Calculated properties

Q: What does DFT-r2SCAN give for ordered BaZr0.75Ti0.25O3 (I4mm, No. 107)?
A: The hole mass (in the ab plane) is 1.8 m_e and the hole mass (along c) is 3.5 m_e.

Q: What does DFT-r2SCAN give for LiPrGe (P-62m, No. 189)?
A: The states at the Fermi level is 0.023 per eV per atom.

Q: What does r²SCAN+U give for MoP3O9 (Cc, No. 9)?
A: The nearest neighbours (P–O) is 1.48 Å and the nearest neighbours (Mo–O) is 2.10 Å.

Task: estimate the r²SCAN shifted to the HSE06 gap result for Sr2VN3 (Cmcm).
Answer: refractive index at long wavelengths 2.52, electronic permittivity 6.35, refractive index at 589 nm 2.86, birefringence at long wavelengths 0.050, birefringence at 589 nm 0.354 and onset of direct absorption at 1 per μm 1.92 eV

Task: estimate the r²SCAN+U result for BaCaVO(PO4)2 (P2_1/c, No. 14) (temp. 600 K).
Answer: lattice thermal conductivity 1.1 W/(m K), isotopically pure lattice thermal conductivity 1.1 W/(m K), lattice thermal conductivity in 100 nm grains 1.0 W/(m K), lattice thermal diffusivity 0.38 mm²/s, isochoric heat capacity 2.78 MJ/(m³ K) and heat capacity weighted anharmonic linewidth percent of frequency 5.9

Task: estimate the r²SCAN+rVV10 result for C11H10ClNO3 (P2_1, No. 4).
Answer: electrons per atom (filled shells, N 2p) 3.8, band centre from the valence band top (filled shells, N 2p) -5.91 eV, electrons per atom (filled shells, Cl 3p) 5.1 and band centre from the valence band top (filled shells, Cl 3p) -3.19 eV

Task: estimate the DFT-r2SCAN result for Nd5Ge3C (P6_3/mcm, No. 193).
Answer: field gradient Vzz (Ge) 10.1 ×10²¹ V/m², field gradient's asymmetry (Ge) 0.14, quadrupole coupling size (Ge) 47.8 MHz, highest NQR line (Ge) 7.95 MHz, field gradient Vzz (C) -1.25 ×10²¹ V/m² and field gradient's asymmetry (C) 0.00

Q: What does r²SCAN+U give for CaCr3(BO3)4 (R32, No. 155)?
A: The magnetic moment is 0.40 μB per atom.

Task: estimate the DFT-r2SCAN result for Ta3V3Rh2 (R32, No. 155).
Answer: reflectance (450 nm) 64 %, reflectance (550 nm) 71 %, reflectance (633 nm) 68 % and reflectance (650 nm) 68 %

Task: estimate the r²SCAN+rVV10 result for Pd5SbSe2 (I4/mmm, No. 139).
Answer: elastic constant (C11) 96.7 GPa, elastic constant (C12) 14.7 GPa, elastic constant (C13) 41.9 GPa, elastic constant (C33) 51.6 GPa and elastic constant (C44) 24.6 GPa

Q: What does DFT-r2SCAN give for the (1 0 0) surface of BaCa14Mg (Amm2, No. 38) (outermost layer Ca, subsurface 2 Ca, Ca and 4 Ca)?
A: The work function is 3.03 eV.

Task: estimate the SCAN+rVV10 result for ordered AuSn0.5Ge0.5Te2 (Fmm2, No. 42) (cell parameters taken from Ag2SnGeTe4).
Answer: density of states within about 0.2 eV of the Fermi level 0.132 states/eV per atom